First-principles data

Cu(NH3)2Cl2 (Cmcm)
functional: r²SCAN+rVV10
a-axis electron effective mass: 4.3 m0
me* along c: 5.2 m0
electron effective mass along [010]: 7.0 m0

BiNa3O4 (P2/c, no. 13), for T = 300 K
functional: DFT-r2SCAN
cubic force at classical thermal amplitudes (% of harmonic): 18
percent 4-phonon contribution to τ⁻¹ of heat-carrying phonons: 11
percentage contribution of tunneling to thermal conductivity: 10

TaZrW2C4 (P2/m)
functional: AM05
remark: doubtful: it includes the strain energy of another functional's geometry
formation energy from the elements: -0.34 eV per atom

CuCN (P6mm), on the lattice of AuCN
functional: HSE06+D3
frequency of the lowest Γ-point optical mode (negative values denote imaginary frequencies): 224.8 cm-1

W3TiN4 (Pm-3m, no. 221)
functional: DFT-r2SCAN
L* value: 97
colour parameter a*: -1
CIELAB b*: 4
chroma in the CIE L*a*b* colour space: 4

NASICON-type NaSn2P3O12 (R-3, no. 148)
functional: DFT-r2SCAN
conduction-band effective mass: 0.52 m0

Co3Ge (P63/mmc, no. 194)
functional: DFT-r2SCAN
resistivity–mean free path product along the worst axis: 12.3 ×10⁻¹⁶ Ω m²
transport spin polarization: 76 %

BiCa4NTe (Cmcm, no. 63)
functional: HSE06+SOC
undoped electrical conductivity over relaxation time along the a axis at 600 K: 0.00052 ×10¹⁸ per Ω m s
undoped electrical conductivity over relaxation time along the a axis at 900 K: 0.017 ×10¹⁸ per Ω m s
intrinsic electrical conductivity in the b direction divided by the relaxation time at 600 K: 0.00041 ×10¹⁸ per Ω m s
intrinsic electrical conductivity in the b direction divided by the relaxation time at 900 K: 0.012 ×10¹⁸ per Ω m s
σc/τ (undoped, 600 K): 0.00061 ×10¹⁸ per Ω m s
σc/τ (undoped, 900 K): 0.019 ×10¹⁸ per Ω m s

AlFeCo2 (Fm-3m, no. 225), Co 2p core level, reference: CoTe2, in space group 164
functional: DFT-r2SCAN
Fermi-level-referenced binding energy (BE): 778.20 eV
shift in binding energy: 0.14 eV
initial-state shift: 0.19 eV
final-state part of the XPS binding energy shift: -0.05 eV

OsSnLi4O6 (C2, no. 5)
functional: DFT-r2SCAN
E_above_hull: 67 meV per atom
atomization energy per atom: 4.71 eV per atom
crystal density: 6.19 g/cm³

WTa (Fd-3m, no. 227)
functional: DFT-r2SCAN
shear modulus: 75 GPa
Young's modulus E: 206 GPa

Ba2Ag6InAl (C2/m)
functional: DFT-r2SCAN
stiffness matrix element C46: -5.4 GPa

BeZn4S5 (I-4m2, no. 119), Li incorporated on the Be sublattice
functional: DD-RSH-CAM
remark: further charges may be stable
(1+/1-) charge transition level above the VBM: 0.45 eV
(1+/1-) charge transition level below the CBM: 4.01 eV

chalcopyrite BeGeAs2, (100)-oriented surface
functional: r²SCAN+rVV10
surface energy σ: 1.13 J m⁻²

Fdd2 TiP2S6(110) on P63/mmc InSe(0001)
functional: r²SCAN+rVV10
ideal work of separation (W_sep): 0.15 J m⁻²
shortest distance across the interface: 3.51 Å
interface dipole potential step ΔV: 0.15 eV

ordered Ta0.4Nb0.6 (I4/mmm, no. 139)
functional: DFT-HSE06
C33: 276.4 GPa
C44: 33.51 GPa
Voigt-Reuss-Hill Poisson ratio ν_VRH: 0.389
polycrystalline P-wave velocity: 4.598 km s⁻¹
polycrystalline transverse sound velocity: 1.962 km s⁻¹
Debye temperature ΘD from the average sound velocity: 252.3 K
measured: Ta0.4Nb0.6 (alloy, Im-3m): Debye temperature = 260 K

Zr4NiSi4 (C2/m)
functional: DFT-r2SCAN
occupation n_4d per Zr atom: 3.2
zirconium 4d band centre (filled states only, Fermi level at zero): -2.19 eV
occupation n_3d per Ni atom: 8.8
nickel 3d band centre (filled states only, Fermi level at zero): -2.43 eV
occupation n_3p per Si atom: 2.9
silicon 3p band centre (filled states only, Fermi level at zero): -3.65 eV

Al (P6/mmm, no. 191)
functional: DFT-HSE06
frequency of the lowest Γ-point optical mode (negative values denote imaginary frequencies): -76.21 cm-1

Ga2La (Fd-3m, no. 227)
functional: DFT-r2SCAN
cell length a: 8.039 Å

Na4P2S6 (C2/m, no. 12)
functional: DFT-r2SCAN
⟨V_Bader⟩(Na): 9.5 Å3
⟨V_Bader⟩(P): 11.1 Å3
⟨V_Bader⟩(S): 35.0 Å3

Ti2Ir2Co2CdGa (P-4m2)
functional: DFT-r2SCAN
remark: doubtful: the run may have ended in a false, metastable or unconverged electronic or spin state
crystal density: 11.62 g/cm³
average nearest-neighbor distance ⟨dNN⟩: 2.601 Å
cell length a: 4.138 Å
lattice parameter c: 6.507 Å
avg. NN distance at the Cd site (8 neighbors): 2.698 Å

Pt3ZrLa2Ge4 (P-4m2, no. 115)
functional: DFT-r2SCAN
D(EF) with spin-orbit interaction: 0.41 per eV per atom

Sc2SrS4 (Pnma, no. 62), Sc vacancy, 4c site (0.06, 0.25, 0.39)
functional: r²SCAN with HSE06 band edges
remark: further charges may be stable
zero-phonon transition energy for electron capture by the q = +1 defect: 1.17 eV
classical barrier for nonradiative electron capture in the +1 charge state: 0.00 eV

PtY2Si2 (C2/m, no. 12)
functional: DFT-r2SCAN
D(EF) with spin-orbit interaction: 0.50 per eV per atom
cohesive energy Ec including the spin-orbit interaction: 5.64 eV per atom